r2SCAN predicts that In<sub>3</sub>GaP<sub>3</sub>Sb (space group Cm) has a lowest optical phonon frequency at Γ (imaginary shown as negative) of 34.33 cm-1.

PET-OMAD-S (machine-learned potential) gives Sn<sub>3</sub>Na<sub>2</sub>GeTe<sub>6</sub> (space group C2/m) a lowest optical phonon frequency at Γ (imaginary shown as negative) of -36.63 cm-1.

r2SCAN+rVV10 with HSE06 band edges gives a bilayer with Bi<sub>2</sub>Te<sub>2</sub>Se on top of antimonene (remark: unreliable, as it has next to no gap; this method failed a lab check: barrier for holes) a valence band offset E<sub>v</sub>(bottom layer) − E<sub>v</sub>(top layer) of 0.715 eV.

r2SCAN gives Sc5Pd2Ga5 (space group Immm) a perceptual lightness L* of 78, a CIELAB a* of 0.00, a b* coordinate in CIELAB colour space of 0.00 and a CIELAB chroma C* of 0.00.